Simulation summary

With DFT-r2SCAN, we obtain for La3Pd3Ge (space group Imm2) a resistivity temperature coefficient α at 300 K of 0.34 % per K, a resistivity ρ at T = 77 K of 16 μΩ cm, an electrical resistivity ρ at 300 K of a 8 nm wire oriented along the most favourable of the three axes of 79 μΩ cm, a current-weighted carrier mean free path ℓ (300 K) of 4.0 nm, a Drude momentum relaxation time at 300 K of 8.8 fs and a κ$_{e}$ (Wiedemann–Franz, 300 K) of 10 W/(m K). Calculations on η-Sn$_{4}$Au (space group Ccce, orthorhombic) with PBEsol + SOC yield a resistivity temperature coefficient α at 300 K of 0.34 % per K, a resistivity ρ at T = 77 K of 6.9 μΩ cm, an electrical resistivity ρ at 300 K of a 8 nm wire oriented along the most favourable of the three axes of 43 μΩ cm, a current-weighted carrier mean free path ℓ (300 K) of 5.4 nm, a Drude momentum relaxation time at 300 K of 5.8 fs and a κ$_{e}$ (Wiedemann–Franz, 300 K) of 24 W/(m K). Calculations on Sn$_{7}$La$_{3}$ (space group Cmmm, orthorhombic) with DFT-r2SCAN yield a resistivity temperature coefficient α at 300 K of 0.34 % per K, a resistivity ρ at T = 77 K of 20 μΩ cm, an electrical resistivity ρ at 300 K of a 8 nm wire oriented along the most favourable of the three axes of 86 μΩ cm, a current-weighted carrier mean free path ℓ (300 K) of 3.4 nm, a Drude momentum relaxation time at 300 K of 4.8 fs and a κ$_{e}$ (Wiedemann–Franz, 300 K) of 8.8 W/(m K). With DFT-r2SCAN, we obtain for Bi$_{3}$Sr$_{4}$ (space group I-43d, cubic) a resistivity temperature coefficient α at 300 K of 0.34 % per K, a resistivity ρ at T = 77 K of 40 μΩ cm, an electrical resistivity ρ at 300 K of a 8 nm wire oriented along the most favourable of the three axes of 240 μΩ cm, a current-weighted carrier mean free path ℓ (300 K) of 4.2 nm, a Drude momentum relaxation time at 300 K of 8.8 fs and a κ$_{e}$ (Wiedemann–Franz, 300 K) of 4.2 W/(m K). With PBEsol + SOC, we obtain for Zn$_{3}$Pt$_{2}$Pd (space group P4/mmm, tetragonal) a resistivity temperature coefficient α at 300 K of 0.35 % per K, a resistivity ρ at T = 77 K of 0.72 μΩ cm, an electrical resistivity ρ at 300 K of a 8 nm wire oriented along the most favourable of the three axes of 14 μΩ cm, a current-weighted carrier mean free path ℓ (300 K) of 33 nm, a Drude momentum relaxation time at 300 K of 27 fs and a κ$_{e}$ (Wiedemann–Franz, 300 K) of 190 W/(m K). With DFT-r2SCAN, we obtain for Ti$_{2}$GeC MAX phase a resistivity temperature coefficient α at 300 K of 0.40 % per K, a resistivity ρ at T = 77 K of 2.4 μΩ cm, an electrical resistivity ρ at 300 K of a 8 nm wire oriented along the most favourable of the three axes of 28 μΩ cm, a current-weighted carrier mean free path ℓ (300 K) of 7.4 nm, a Drude momentum relaxation time at 300 K of 12 fs and a κ$_{e}$ (Wiedemann–Franz, 300 K) of 39 W/(m K). Calculations on Pt2PdIn (space group P4/mmm) with PBEsol + SOC yield a resistivity temperature coefficient α at 300 K of 0.35 % per K, a resistivity ρ at T = 77 K of 4.8 μΩ cm, an electrical resistivity ρ at 300 K of a 8 nm wire oriented along the most favourable of the three axes of 36 μΩ cm, a current-weighted carrier mean free path ℓ (300 K) of 5.2 nm, a Drude momentum relaxation time at 300 K of 12 fs and a κ$_{e}$ (Wiedemann–Franz, 300 K) of 30 W/(m K). With DFT-r2SCAN, we obtain for A7 P (space group R-3m) a resistivity temperature coefficient α at 300 K of 0.39 % per K, a resistivity ρ at T = 77 K of 4.7 μΩ cm, an electrical resistivity ρ at 300 K of a 8 nm wire oriented along the most favourable of the three axes of 84 μΩ cm, a current-weighted carrier mean free path ℓ (300 K) of 15 nm, a Drude momentum relaxation time at 300 K of 12 fs and a κ$_{e}$ (Wiedemann–Franz, 300 K) of 19 W/(m K). With DFT-r2SCAN, we obtain for YScZn2Sn2 (space group P63/mmc) a resistivity temperature coefficient α at 300 K of 0.36 % per K, a resistivity ρ at T = 77 K of 4.4 μΩ cm, an electrical resistivity ρ at 300 K of a 8 nm wire oriented along the most favourable of the three axes of 61 μΩ cm, a current-weighted carrier mean free path ℓ (300 K) of 19 nm, a Drude momentum relaxation time at 300 K of 34 fs and a κ$_{e}$ (Wiedemann–Franz, 300 K) of 27 W/(m K). Calculations on VZrP (space group Pnma, orthorhombic) with DFT-r2SCAN yield a resistivity temperature coefficient α at 300 K of 0.40 % per K, a resistivity ρ at T = 77 K of 3.8 μΩ cm, an electrical resistivity ρ at 300 K of a 8 nm wire oriented along the most favourable of the three axes of 65 μΩ cm, a current-weighted carrier mean free path ℓ (300 K) of 5.9 nm, a Drude momentum relaxation time at 300 K of 15 fs and a κ$_{e}$ (Wiedemann–Franz, 300 K) of 17 W/(m K). Calculations on Hf6Al2N (space group Fm-3m) with PBEsol + SOC yield a resistivity temperature coefficient α at 300 K of 0.36 % per K, a resistivity ρ at T = 77 K of 38 μΩ cm, an electrical resistivity ρ at 300 K of a 8 nm wire oriented along the most favourable of the three axes of 230 μΩ cm, a current-weighted carrier mean free path ℓ (300 K) of 1.4 nm, a Drude momentum relaxation time at 300 K of 5.2 fs and a κ$_{e}$ (Wiedemann–Franz, 300 K) of 3.6 W/(m K).